Compound	Space group	System	Theory	Result
AgPtSrGe$_{2}$	F222	-	MACE-MPA-0 (machine-learned potential)	volume per atom 21.0 Å^3/atom
CoRuVSi$_{3}$	Pmm2	-	MS2	electronic density of states near the Fermi level (within about 0.2 eV) 0.518 states/eV per atom
orthorhombic W$_{3}$Sc$_{2}$O$_{12}$	-	(010) face, terminated by 4 O, with W and 2 W beneath, from the bulk band edges	hybrid DFT (HSE06)	surface ionization potential (IP) 10.96 eV
Hf2TaNb5S12	P1	-	DFT (r2SCAN)	volume per atom 21.4 Å^3/atom
IrNi$_{2}$Sb	P4/mmm	-	DFT (r2SCAN)	number of electrons in occupied 5p states per Sb atom 3.3; DOS-weighted average of E − E$_{F}$ over occupied Sb 5p states -5.67 eV
Ir3Ge	Pm-3m	on the lattice of Ni3Ge	DFT (r2SCAN)	bulk modulus B$_{0}$ 928 GPa
TlCd2InCl6	C2/c	-	r2SCAN+rVV10	thallium electric field gradient (V$_{zz}$) 4.40 ×10²¹ V/m²; asymmetry parameter of the electric field gradient at Tl 0.10; cadmium electric field gradient (V$_{zz}$) -8.64 ×10²¹ V/m²; asymmetry parameter of the electric field gradient at Cd 0.76; indium electric field gradient (V$_{zz}$) -1.95 ×10²¹ V/m²; asymmetry parameter of the electric field gradient at In 0.63
InAc$_{2}$Ge$_{2}$	P4/mbm	(110) face	DFT-PBEsol	surface energy σ 0.88 J/m^2